Calculated properties

RPBE gives the (110) surface of TmYBC2 (space group I4mm) a dissociative adsorption barrier of gas-phase NH3 (RPBE) of 0.00 eV, a dissociation barrier of adsorbed NH3 (RPBE) of 0.50 eV, a NH3 dissociation TS energy (RPBE) of -0.08 eV, a RPBE molecular adsorption energy of NH3 of -0.58 eV and a final-state energy E_FS for NH3 dissociation (adjacent fragments, RPBE) of -1.50 eV.